DFT results

Crystal  Symmetry  System  Method  Electronic DOS in a window of about ±0.4 eV centered on the Fermi energy [states/eV per atom]
PtSe2O6F2  P-3  on the lattice of PtS2O6F2  TM  0.380